Compound & Symmetry & System & Theory & Remark & Result \\
\hline
K2TlBiI6 & R3 & - & r²SCAN+rVV10 & - & average partial charge on potassium by Bader partitioning 0.84 e; average partial charge on thallium by Bader partitioning 0.60 e; average partial charge on bismuth by Bader partitioning 1.21 e; average partial charge on iodine by Bader partitioning -0.58 e \\
MoRh$_6$Ga & #123 & - & r²SCAN & - & Mo 4d orbital occupancy per atom 5.0; centre of gravity of the occupied Mo 4d states with respect to the Fermi energy -3.40 eV; Rh 4d orbital occupancy per atom 8.2; centre of gravity of the occupied Rh 4d states with respect to the Fermi energy -2.93 eV; Ga 4s orbital occupancy per atom 1.2; centre of gravity of the occupied Ga 4s states with respect to the Fermi energy -6.94 eV \\
TlCdBr2Cl & P4/mmm & - & HSE & - & calculated band gap E$_g$ 2.36 eV \\
BaPdAg2 & Cmcm & - & r²SCAN & - & bulk resistivity times mean free path along the axis where the product is largest 31.7 ×10⁻¹⁶ Ω m² \\
(100)-oriented perovskite strontium hafnium sulfide surface & #62 & outermost layer 2 S, subsurface Sr, from the bulk band edges & r²SCAN & - & VBM depth below vacuum 6.40 eV \\
AgAu$_6$Ge & #123 & - & r²SCAN & - & real part of the dielectric function at 633 nm -13; ε″(633 nm) 14 \\
aluminum niobate (AlNbO$_4$) & #30 & - & r²SCAN & - & index of refraction for a-polarized light 2.131; refractive index n$_b$ (E ∥ b) 2.247; refractive index for polarisation parallel to the c-axis 2.107 \\
K$_3$Ru$_2$O$_6$ & #146 & - & HSE & - & calculated minimum direct energy gap 1.73 eV \\
Zr$_2$S$_3$ & #12 & uniaxial strain ∥ [100]: -2.25% & TM & - & density of states within about 0.2 eV of the Fermi energy 0.466 states/eV per atom \\
RbPdAlF6 & Pnma & - & r²SCAN & - & Rb 4p orbital occupancy per atom 6.0; band center ε_4p − E$_{VBM}$ of occupied Rb states -9.11 eV; Pd 4d orbital occupancy per atom 8.3; band center ε_4d − E$_{VBM}$ of occupied Pd states -1.83 eV; Al 3p orbital occupancy per atom 0.5; band center ε_3p − E$_{VBM}$ of occupied Al states -5.87 eV \\
ScAs3S6 & P21/m & electrons & r²SCAN + SOC & The undoped crystal's own electrons and holes change the coefficient by 10 μV/K or more up to 10¹⁸ per cm³ at 900 K, and the second set's often at heavier doping and lower temperature too. Those values hang on the gap, and on giving electrons and holes the same relaxation time. r2SCAN usually makes a gap too narrow. HSE06 gives these bands a gap of 1.25 eV & Seebeck coefficient (1e+18 cm⁻³ doping, 600 K) -571 μV/K; Seebeck coefficient (1e+19 cm⁻³ doping, 600 K) -376 μV/K; Seebeck coefficient (1e+20 cm⁻³ doping, 600 K) -184 μV/K; Seebeck coefficient (1e+21 cm⁻³ doping, 600 K) -37 μV/K \\
TaVO$_4$ & #13 & - & r²SCAN + SOC & - & orbital magnetic moment of vanadium with spins along the b axis -0.040 μB \\
SrCa(CO3)2 & C2/c & - & r²SCAN & - & NN C–O separation 1.28 angstrom; NN Ca–O separation 2.34 angstrom; NN Sr–O separation 2.58 angstrom \\
AuGaSe2 & P42/m & (101) surface, 4.4 Å film & GGA-PBEsol & - & VBM depth below vacuum 5.42 eV \\
BaNdAgS3 & Cmcm & - & r²SCAN+rVV10 & - & band center ε_3p − E$_{VBM}$ of occupied S states -2.04 eV \\
TlSrPuCl$_6$ & #163 & - & r²SCAN+rVV10 shifted to the HSE06 gap & - & E$_{onset}$ (direct absorption, α = 1/μm) 5.59 eV; calculated energy difference ΔE (absorption onset minus band gap) 1.97 eV; E$_{onset}$ (direct absorption, α = 10/μm) 6.13 eV; direct absorption coefficient at 589 nm 0.00 per μm; ideal solar cell efficiency for a 0.5 μm thick absorber with direct absorption only 0.1 % \\
Ga$_2$Al$_3$O$_8$ & #12 & - & r²SCAN & - & magnetic moment 0.08 μB/atom \\
Hf$_5$N$_2$ & #166 & - & r²SCAN & - & density ρ 13.24 g cm⁻³; energy relative to the most stable decomposition products 47 meV per atom; atomisation energy per atom 7.05 eV/atom; Fermi-level density of states 0.86 per eV per atom \\
CsKCaH$_4$ & #107 & - & GGA-PBEsol & - & θ$_D$ from the mean sound velocity 263.4 K \\
NH4CoPO4·H2O & Pmn21 & - & r²SCAN+U+rVV10 & elastically unstable & 11 component of the elastic stiffness tensor in Voigt notation 132 GPa; 12 component of the elastic stiffness tensor in Voigt notation 41.1 GPa; 13 component of the elastic stiffness tensor in Voigt notation 39.5 GPa; 22 component of the elastic stiffness tensor in Voigt notation 78.2 GPa; 23 component of the elastic stiffness tensor in Voigt notation 32.0 GPa; 33 component of the elastic stiffness tensor in Voigt notation 112 GPa \\
BaBOF3 & P21/c & holes & r²SCAN + SOC & The holes are so heavy that they may hop rather than move in bands, which the calculation assumes & Seebeck coefficient (1e+18 cm⁻³ doping, 300 K) 725 μV/K; Seebeck coefficient (1e+19 cm⁻³ doping, 300 K) 527 μV/K; Seebeck coefficient (1e+20 cm⁻³ doping, 300 K) 329 μV/K; Seebeck coefficient (1e+21 cm⁻³ doping, 300 K) 135 μV/K \\
Ni$_4$Rh$_2$Zn & #12 & - & r²SCAN & - & Ni-3d N(E$_F$) per eV per Ni atom 0.84; Rh-4d N(E$_F$) per eV per Rh atom 0.81; Zn-3d N(E$_F$) per eV per Zn atom 0.021 \\
Bi$_3$Al$_5$O$_{12}$ & #230 & Al self-interstitial (Al$_{\mathrm{i}}$), at the defect's most favorable μ limit & r²SCAN with HSE06 band edges & further charges may be stable & formation energy (E$_F$ = E$_g$/2) 5.29 eV \\
Y3Ni2Au & P4/mmm & - & r²SCAN & - & ω$_p$ 5.43 eV; r.m.s. Fermi speed 5.79 ×10⁵ m/s; figure of merit ρ$_{0λ}$ 10.1 ×10⁻¹⁶ Ω m²; min. plasma freq. 4.91 eV; max. plasma freq. 5.67 eV; ρ × λ (best axis) 9.41 ×10⁻¹⁶ Ω m² \\
MgK$_2$SiTe$_4$ & I-4, #82 & - & GGA-PBEsol & - & minimum optical phonon frequency ω$_{min}$ at the Γ point (imaginary modes negative) 28.98 cm^-1; one-third of the trace of the high-frequency dielectric tensor 5.859; zero-frequency electronic refractive index (directional average) 2.421 \\
Ti$_3$Ta$_3$C$_4$Si$_2$ & #164 & neutral Si vacancy defect (VSi), pure-element reservoirs, 48-atom supercell & r²SCAN-L & doubtful: it includes the strain energy of another functional's geometry & formation enthalpy 1.56 eV \\
BYNO (Ba$_2$YNbO$_6$) & #201 & - & r²SCAN & - & O 2p orbital occupancy per atom 5.1; band center ε_2p − E$_{VBM}$ of occupied O states -1.66 eV \\
Bi$_2$Cu(SeO$_3$)$_4$ & #14 & - & r²SCAN & - & shear modulus μ 20.2 GPa; E-modulus 52.0 GPa; ν 0.29; density ρ 5.56 g cm⁻³; bulk modulus under hydrostatic loading 38.0 GPa; universal anisotropy index (5G_V/G$_R$ + K$_V$/K$_R$ − 6) 2.1 \\
KErP$_4$O$_{12}$ & #4 & - & r²SCAN & - & O 2p orbital occupancy per atom 5.0; band center ε_2p − E$_{VBM}$ of occupied O states -2.93 eV \\
CsAg$_5$Te$_3$ & #136 & - & GGA-PBE & - & heat of formation -0.30 eV/atom \\
Ba2YInTe5 & Cmc21 & - & HSE06 + SOC & - & intrinsic Seebeck coefficient at 600 K with DOS scattering -776 μV/K; intrinsic Seebeck coefficient at 900 K with DOS scattering -560 μV/K \\
K$_3$Li(SeO$_3$)$_2$ & #164 & - & r²SCAN & - & heat of formation -1.59 eV/atom \\